CuAg2SbSe4 (space group I-42m, tetragonal); r²SCAN+rVV10; stiffness matrix element C11 64.8 GPa; stiffness matrix element C12 49.8 GPa; stiffness matrix element C13 52.3 GPa; stiffness matrix element C33 77.4 GPa; stiffness matrix element C44 17.3 GPa; stiffness matrix element C66 22.6 GPa
AgPdO2 (space group Pmmm); r²SCAN; stiffness matrix element C44 20.4 GPa; stiffness matrix element C55 5.4 GPa; stiffness matrix element C66 7.7 GPa
Au2MnMgO6 (space group C2/c, monoclinic); r²SCAN+U; stiffness matrix element C46 -13.2 GPa
Li2B2O8H4 (space group P2_1/c, monoclinic); r²SCAN+rVV10; stiffness matrix element C44 39.0 GPa; stiffness matrix element C55 10.5 GPa; stiffness matrix element C66 17.2 GPa; stiffness matrix element C15 -3.9 GPa; stiffness matrix element C25 -2.1 GPa; stiffness matrix element C35 -13.9 GPa